| compound | space group | method | result |
|---|---|---|---|
| La6YRh4 intermetallic | P1 | DFT (r2SCAN) | average volume of lanthanum atoms by Bader partitioning 26.6 Å3; average volume of yttrium atoms by Bader partitioning 19.7 Å3; average volume of rhodium atoms by Bader partitioning 31.3 Å3 |
| ZnGa3Al12 intermetallic | P4/mmm | DFT (r2SCAN) | average volume of zinc atoms by Bader partitioning 17.3 Å3; average volume of gallium atoms by Bader partitioning 20.0 Å3; average volume of aluminum atoms by Bader partitioning 14.9 Å3 |
| Ca4Ru6O19 (calcium ruthenium oxide) | I23 | DFT (r2SCAN) | average volume of calcium atoms by Bader partitioning 13.2 Å3; average volume of ruthenium atoms by Bader partitioning 9.7 Å3; average volume of oxygen atoms by Bader partitioning 13.7 Å3 |
| Zn2MnO3 (zinc manganese oxide) | Cc | r²SCAN+U | average volume of zinc atoms by Bader partitioning 10.6 Å3; average volume of manganese atoms by Bader partitioning 11.8 Å3; average volume of oxygen atoms by Bader partitioning 13.6 Å3 |
| Ag2GeP2 | I-42d | DFT (r2SCAN) | average volume of silver atoms by Bader partitioning 20.1 Å3; average volume of germanium atoms by Bader partitioning 15.2 Å3; average volume of phosphorus atoms by Bader partitioning 20.4 Å3 |
| HfSrTeO6 | P-31c | DFT (r2SCAN) | average volume of strontium atoms by Bader partitioning 17.9 Å3; average volume of hafnium atoms by Bader partitioning 10.2 Å3; average volume of tellurium atoms by Bader partitioning 8.5 Å3; average volume of oxygen atoms by Bader partitioning 16.0 Å3 |
| CaSc4Sb5 (calcium scandium antimonide) | Immm | r²SCAN+rVV10 | average volume of calcium atoms by Bader partitioning 13.9 Å3; average volume of scandium atoms by Bader partitioning 12.4 Å3; average volume of antimony atoms by Bader partitioning 39.9 Å3 |
| Ag2Zn4Al5 intermetallic | Pbam | DFT (r2SCAN) | average volume of silver atoms by Bader partitioning 22.1 Å3; average volume of zinc atoms by Bader partitioning 16.5 Å3; average volume of aluminum atoms by Bader partitioning 13.4 Å3 |
| VMnRuIr intermetallic | F-43m | DFT (r2SCAN) | average volume of vanadium atoms by Bader partitioning 9.0 Å3; average volume of manganese atoms by Bader partitioning 9.7 Å3; average volume of ruthenium atoms by Bader partitioning 16.5 Å3; average volume of iridium atoms by Bader partitioning 19.5 Å3 |
| Pd8AuBi2 intermetallic | C2/m | DFT (r2SCAN) | average volume of palladium atoms by Bader partitioning 16.4 Å3; average volume of gold atoms by Bader partitioning 18.2 Å3; average volume of bismuth atoms by Bader partitioning 19.4 Å3 |
| La2Sn3 intermetallic | P4/mbm | DFT (r2SCAN) | average volume of lanthanum atoms by Bader partitioning 25.7 Å3; average volume of tin atoms by Bader partitioning 34.2 Å3 |
| C8H3Cl2FN2 | P2_1/c | r²SCAN+rVV10 | average volume of carbon atoms by Bader partitioning 8.8 Å3; average volume of hydrogen atoms by Bader partitioning 5.9 Å3; average volume of nitrogen atoms by Bader partitioning 15.3 Å3; average volume of chlorine atoms by Bader partitioning 28.8 Å3; average volume of fluorine atoms by Bader partitioning 15.7 Å3 |